Simulation summary

formula, symmetry, system, method, result
TaTiMn4B2, "Amm2, no. 38", 1/1 superlattice, MACE-MPA-0 (machine-learned potential), elastic Debye temperature θ_D 543.0 K
HfMoFe, "Imma, no. 74", -, r²SCAN, absolute value of the spin moment μ_S at the Fe site (SOC included) 2.40 Bohr magnetons